Calculated properties

r2SCAN+rVV10 run on SnCd₂Se₄ in I4̄, no. 82 finished: volume of the unit cell = 394.5 Å³, number of atoms in the cell = 14, volume per atom = 28.18 Å³
rVV10 run on Ti₃S₂Se₂Te₂ in P3m1, no. 156 finished: volume of the unit cell (9 atoms) = 210.8 Å³, volume per atom = 23.42 Å³
PBEsol run on Li5InO4 in C2/m finished: volume of the unit cell = 212.5 Å³, number of formula units Z = 2
r2SCAN+SOC run on K2Na3H5 in C2/m finished: volume of the unit cell (20 atoms) = 346.2 Å³, volume per atom = 17.31 Å³
rVV10 run on Pb₂TeI₂ in R3̄m, no. 166 finished: volume of the unit cell (hexagonal axes) = 599.6 Å³, number of atoms in the cell = 15
HSEsol run on Nb₂CuTl₃Se₁₂ in P2₁/c, no. 14 finished: volume of the unit cell = 1896 Å³, number of formula units Z = 4
r2SCAN+rVV10 run on BiSb₃F₂₀ in C2, no. 5 finished: volume of the unit cell = 637.9 Å³, number of atoms in the cell = 48
r2SCAN run on Sn₂Cu₅S₇ in C2, no. 5 finished: volume of the unit cell (28 atoms) = 546.6 Å³, volume per atom = 19.52 Å³
LDA run on GeSb2S4 in R3m finished: volume of the unit cell (hexagonal axes, Z = 3) = 452.5 Å³
HSE06 run on MgCdZn2Se2S2 in Cm finished: volume of the unit cell = 377.9 Å³, number of formula units Z = 2
r2SCAN run on cubic Laves phase Ni₂Np finished: volume of the unit cell (24 atoms) = 357.4 Å³, volume per atom = 14.89 Å³
PBE+D3(BJ) run on Pt₂Hf₂SSe₇ in P3m1, no. 156 finished: volume of the unit cell = 266.2 Å³, number of formula units Z = 1, volume per atom = 22.19 Å³
PBEsol run on CuPtLa₃ in C2/m, no. 12 finished: volume of the unit cell (Z = 4) = 533.8 Å³, volume per atom = 26.69 Å³
r2SCAN run on NaCsSb in I4/mmm, no. 139 finished: volume of the unit cell = 506.3 Å³, number of atoms in the cell = 12, volume per atom = 42.19 Å³
r2SCAN run on Lu5NiPb3 in P63/mcm finished: volume of the unit cell = 450.0 Å³, number of atoms in the cell = 18
PET-OMat-S (machine-learned potential) run on PtCuO4 in I41md finished: volume of the unit cell = 254.8 Å³, number of atoms in the cell = 24
rVV10 run on SrH2S2 in P-3m1 finished: volume of the unit cell (Z = 1) = 108.2 Å³, volume per atom = 21.64 Å³
r2SCAN+D3(BJ)-ATM run on Ta₂Y₄LaO₁₂ in Cm, no. 8 finished: volume of the unit cell = 521.9 Å³, number of atoms in the cell = 38, volume per atom = 13.74 Å³
r2SCAN run on In₅CoTb in P4/mmm, no. 123 finished: volume of the unit cell = 153.8 Å³, number of atoms in the cell = 7
PBEsol run on GaAlZnSiAs₄ in I4̄, no. 82 finished: volume of the unit cell (16 atoms) = 353.5 Å³, volume per atom = 22.09 Å³
GFN1-xTB (tight binding) run on TaSi6C3Ge4 in R3m finished: volume of the unit cell (hexagonal axes, 42 atoms) = 728.2 Å³, volume per atom = 17.34 Å³
PBEsol run on TaP in I4₁md, no. 109 finished: volume of the unit cell = 123.5 Å³, number of atoms in the cell = 8
PET-OMAD-S (machine-learned potential) run on HfCu₂S₂Se in C2/m, no. 12 finished: volume of the unit cell (Z = 4) = 461.6 Å³, volume per atom = 19.23 Å³
r2SCAN run on SnNbTiC in P3̄m1, no. 164 finished: volume of the unit cell = 123.2 Å³, number of formula units Z = 2